{"compound": "cubic SrYPt4", "space_group": "F-43m, cubic", "method": "DFT-r2SCAN", "unscreened plasma energy of free electrons [eV]": 4.65, "lowest plasmon [eV]": 12.17, "sunlight absorbed by an opaque piece [%]": 40, "daylight through a 10 nm film [%]": 23, "mean interband ε2 from 800 to 2500 nm": 34}
{"compound": "monoclinic KPb2NpCl8", "space_group": "P2/m, monoclinic", "method": "r2SCAN+rVV10", "electron density of states mass [m_e]": 4.5, "effective density of conduction states at 300 K [per cm³]": 2.4e+20, "distance to the next conduction band of its spin [eV]": 0.01, "distance to the conduction bottom of the other spin [eV]": 0.08, "hole mass [m_e]": 14, "hole density of states mass [m_e]": 9.8}
{"compound": "cubic Sr2MnTiO6", "space_group": "Pm-3m, cubic", "method": "r2SCAN+U shifted to the HSE06 gap", "direct absorption at 589 nm [per μm]": 0.00, "efficiency of an ideal solar cell 0.5 μm thick by direct absorption [%]": 10.5}
{"compound": "monoclinic NaAlSe2", "space_group": "C2/c, monoclinic", "method": "HISS", "lowest optical phonon at the zone centre (negative if imaginary) [cm⁻¹]": 62.16}
{"compound": "monoclinic TcI4", "space_group": "P2/c, monoclinic", "method": "r2SCAN+rVV10", "Curie Weiss temperature [K]": -179}
{"compound": "orthorhombic Cr2PtB2", "space_group": "Immm, orthorhombic", "method": "MACE-MPA-0 (machine-learned potential)", "remark": "not the ground state; without LO-TO splitting", "highest zone-center phonon [cm-1]": 856}
{"compound": "FePd8Cu2", "space_group": "C2/m", "method": "DFT-HSE06", "theoretical band gap [eV]": 0.0}
{"compound": "spinel Y2MgS4", "system": "Zr_Y defect", "method": "r2SCAN with HSE06 band edges", "remark": "further charges may be stable", "emission width at 300 K (hole capture at charge 0) [eV]": 0.35}
{"compound": "tetragonal ScRh5Zn4", "space_group": "P4/mmm, tetragonal", "method": "DFT-r2SCAN", "interband ε2 (0.5 eV)": 42, "interband ε2 (0.75 eV)": 35, "interband ε2 (1 eV)": 25, "interband ε2 (1.25 eV)": 17, "interband ε2 (1.5 eV)": 14, "interband ε2 (2 eV)": 14}
{"compound": "La2PtAu3", "space_group": "Pmm2", "method": "DFT-r2SCAN", "remark": "elastically unstable", "elastic constant (C11) [GPa]": 95.8, "elastic constant (C12) [GPa]": 69.2, "elastic constant (C13) [GPa]": 42.5, "elastic constant (C22) [GPa]": 137, "elastic constant (C23) [GPa]": 120, "elastic constant (C33) [GPa]": 146}
{"compound": "Zn2SeTe", "space_group": "R3m", "method": "DFT-HSE06", "theoretical smallest direct gap [eV]": 1.472, "observed": "ZnSe0.5Te0.5 (alloy, F-43m): band gap = 2.3 eV"}
{"compound": "tetragonal FeCo2Ni", "space_group": "P4/mmm, tetragonal", "method": "DFT-r2SCAN", "field gradient Vzz (Ni) [×10²¹ V/m²]": -1.04, "field gradient's asymmetry (Ni)": 0.00, "quadrupole coupling size (Ni) [MHz]": 4.07, "highest NQR line (Ni) [MHz]": 2.04}